DFT results

Task: estimate the r²SCAN result for the (1 1 1) surface plane of Ir2Si (P2/m, No. 10).
Answer: work function 5.15 eV

Q: What does r2SCAN+rVV10 give for Fe2Ga2Te5 (Pmmn)?
A: The largest atomic magnetic moment is 3.25 μB, the Js is 0.00 T, the magnitude of the spin polarisation P at the Fermi energy is 0.00 % and the energy advantage of parallel spin alignment over the best alternative arrangement is -8.4 meV per magnetic atom.

Task: estimate the r2SCAN with HSE06 band edges result for Va_V in K3VO3S (P2_1/m, No. 11) (in the growth that favours it most) (remark: further charges may be stable).
Answer: formation energy in the +1 charge state with the Fermi level at the valence band maximum -1.25 eV and formation energy in the 0 charge state with the Fermi level at the valence band maximum 1.79 eV

Task: estimate the r²SCAN result for epsilon-Au3In.
Answer: Au-projected mean phonon frequency 67 1/cm and In-projected mean phonon frequency 102 1/cm

Task: estimate the r2SCAN shifted to the HSE06 gap result for Sn2Nb2O7 (C2/m).
Answer: computed absorption edge offset above Eg 0.23 eV, photon energy at which the direct absorption coefficient reaches 10 μm⁻¹ 3.18 eV, α_direct at λ = 589 nm 0.00 per μm and photovoltaic efficiency limit of a 0.5 μm film from direct optical transitions 7.0 %

Task: estimate the r2SCAN+rVV10 result for CsSrNpCl6 (P-31c, No. 163).
Answer: formation energy from the elements -2.55 eV atom⁻¹

Task: estimate the r2SCAN+rVV10 shifted to the HSE06 gap result for Hg(NH2)Cl (Pmma, No. 51).
Answer: photon energy at which the direct absorption coefficient reaches 1 μm⁻¹ 4.54 eV, computed absorption edge offset above Eg 0.66 eV, photon energy at which the direct absorption coefficient reaches 10 μm⁻¹ 5.26 eV, α_direct at λ = 589 nm 0.00 per μm and photovoltaic efficiency limit of a 0.5 μm film from direct optical transitions 0.0 %

Task: estimate the r²SCAN result for TaMnCoRu (F-43m, No. 216).
Answer: unscreened free-carrier plasma energy ħω_p 2.71 eV, first (lowest) plasmon energy 16.10 eV, solar-weighted absorptance of an optically thick sample 46 %, visible light transmission (VLT) through a 10 nm film 15 % and mean imaginary part of the interband dielectric function from 800 to 2500 nm 31

Task: estimate the PBEsol result for Bi_Sn (site 2 of 2) in Mn2CoSn3 (Cmmm, No. 65) (1 in 18).
Answer: near-Fermi-level density of states (DOS, window half-width ≈ 0.4 eV) 0.775 states/eV per atom, spin polarization ratio near the Fermi energy -41.00 %, total spin moment per cell 29.22 μB and largest on-site spin moment 2.261 μB

Q: What does r²SCAN give for ordered Cs0.5Li0.5I (P4/nmm, No. 129) (-3% uniaxial strain along [001])?
A: The average Poisson strain is 0.324 %.

Task: estimate the HSE06 result for Tl2PbNpCl8 (P2/m).
Answer: computed E_gap 2.36 eV

Task: estimate the r²SCAN result for the (1 1 0) surface plane of Mg2NiRh5B2 (P4/mbm, No. 127) (terminated by a half layer of Ni, with MgRh2 beneath).
Answer: mean tensile surface stress (τ11 + τ22)/2 1.8 N/m

Q: What does r²SCAN give for the (1 1 0) surface plane of CrIr3 (Pm-3m, No. 221) (terminated by a half layer of CrIr, with 2 Ir beneath)?
A: The work function is 4.62 eV.

Q: What does r²SCAN give for SmPdHg (P-62m, No. 189)?
A: The spectral width of the indefinite-permittivity range is 0.00 eV and the mean imaginary part of the interband dielectric function from 800 to 2500 nm is 40.

Task: estimate the r²SCAN result for Pd5AuTe (P4/mmm, No. 123).
Answer: shear modulus 39.2 GPa, elastic modulus 108 GPa, Poisson ratio (ν) 0.38, calculated density 11.8 g/cm3, modulus of hydrostatic compression 148 GPa and universal anisotropic index 0.94

Task: estimate the r2SCAN with HSE06 band edges result for O vacancy in ZrTiO4 (P2/c) (site 4g at 0.24 0.08 0.59, in the growth that favours it most) (remark: further charges may be stable).
Answer: defect formation energy with EF halfway between the VBM and CBM -0.90 eV

Q: What does HSE06 give for the (1 2 0) surface plane of PtSnS (Pca2_1, No. 29) (Pt-terminated, with Sn2S2 beneath, from the bulk band edges)?
A: The surface electron affinity (EA) is 4.41 eV.

Task: estimate the r²SCAN result for Ca2(OH)2IBr (Cm).
Answer: atomic volume 20.1 Å³ per atom

Task: estimate the r²SCAN result for IrPdAl2 (P4/mmm).
Answer: atomic volume 13.9 Å³ per atom

Task: estimate the r²SCAN result for Ca6RuN5 (Cmcm, No. 63) (remark: Some of its fitted couplings may be false, so none of these values can be relied on).
Answer: Néel transition temperature 1.7 K, magnetic ordering temperature in the mean-field approximation 2.6 K, asymptotic Curie temperature -0.51 K, magnon bandwidth 2.5 meV, maximum magnon velocity 0.74 km/s and slowest magnon speed 0.28 km/s

Task: estimate the r²SCAN result for TiCoNiRh (Pmmm, No. 47).
Answer: mean imaginary part of the interband dielectric function from 800 to 2500 nm 26

Task: estimate the r²SCAN result for Lu3Y5O12 (P1) (remark: signs depend on the cell's orientation).
Answer: piezoelectric modulus e11 0.01 C/m², piezoelectric modulus e12 -0.01 C/m², piezoelectric modulus e13 0.00 C/m², piezoelectric modulus e14 0.00 C/m², piezoelectric modulus e15 0.00 C/m² and piezoelectric modulus e16 0.00 C/m²

Q: What does r²SCAN give for the (Sc_Si + Sc_Si) complex in 4H-SiC (P6_3mc, No. 186) (remark: at or just beyond a band edge in HSE06)?
A: The (+/0) thermodynamic transition level above the valence band edge is -0.24 eV.

Q: What does HSE06 give for v_Sc in ordered Sc0.125Ga0.875N (Cm, No. 8)?
A: The zero-phonon line (ZPL) for hole capture at q = -1 is 1.75 eV, the Franck–Condon relaxation energy on hole trapping by the -1 charge state is 0.46 eV, the mean phonon energy ħω for hole capture at q = -1 is 52 meV, the Huang–Rhys factor S (lower bound, hole capture, q = -1) is 8.8, the ΔEb (classical, nonradiative hole capture, q = -1) is 0.91 eV and the free-to-bound emission peak (radiative hole capture, initial q = -1) is 1.30 eV.

Task: estimate the r²SCAN result for CaCu5-type SrPt5 (+2.4% biaxial strain in the (10-10) plane, other dimensions held) (remark: without LO-TO splitting).
Answer: highest Γ-point phonon frequency 188 1/cm

Q: What does PBEsol give for Ag4Cu3AuSb4 (I-42m, No. 121)?
A: The aggregate compressional wave velocity VP is 3.552 km/s, the transverse elastic wave velocity in the polycrystal is 1.398 km/s and the θD from elastic constants is 177.3 K.

Task: estimate the PBEsol result for Fe3Si (Fm-3m).
Answer: majority-spin plasma energy 2.8 eV, majority-spin density of states at the Fermi level 0.60 per eV per atom, majority-spin electron–phonon coupling constant λ 0.32, transport e-ph coupling strength of majority-spin electrons 0.38, ħω_p (minority spin) 2.4 eV and Fermi-level DOS of minority-spin electrons 0.40 per eV per atom

Q: What does r²SCAN give for CaCr2O7 (P21)?
A: The Bader partial charge averaged over Ca sites is 1.67 e, the Bader partial charge averaged over Cr sites is 2.20 e and the Bader partial charge averaged over O sites is -0.87 e.

Q: What does r2SCAN+rVV10 give for a-Ta2O5-Bi2O3-Al2O3-WO3 (19.8 mol% Bi2O3, 11.3 mol% WO3 and 5.7 mol% Al2O3, balance Ta2O5) (remark: a learned potential made the glass; this method failed its lab check; its conductivities tend to be low)?
A: The harmonic (Allen-Feldman) thermal conductivity at 100 K is 0.309 W/(m K), the harmonic (Allen-Feldman) thermal conductivity at 150 K is 0.418 W/(m K), the harmonic (Allen-Feldman) thermal conductivity at 200 K is 0.500 W/(m K), the harmonic (Allen-Feldman) thermal conductivity at 250 K is 0.561 W/(m K), the harmonic (Allen-Feldman) thermal conductivity at 400 K is 0.667 W/(m K) and the harmonic (Allen-Feldman) thermal conductivity at 500 K is 0.702 W/(m K).

Task: estimate the r2SCAN+rVV10 result for CsHgScTe3 (Cmcm).
Answer: shear modulus 16 GPa and elastic modulus 39 GPa

Q: What does r2SCAN+rVV10 give for Sr5Sb2OS (P4/mmm, No. 123) (remark: has imaginary modes; without LO-TO splitting)?
A: The highest Γ-point phonon frequency is 345 1/cm.

Task: estimate the r2SCAN with spin–orbit coupling result for electrons in CaHfS3 (Pnma).
Answer: Seebeck coefficient S at T = 600 K and doping concentration 1e+18 cm⁻³ -662 uV/K, Seebeck coefficient S at T = 600 K and doping concentration 1e+19 cm⁻³ -465 uV/K, Seebeck coefficient S at T = 600 K and doping concentration 1e+20 cm⁻³ -276 uV/K and Seebeck coefficient S at T = 600 K and doping concentration 1e+21 cm⁻³ -102 uV/K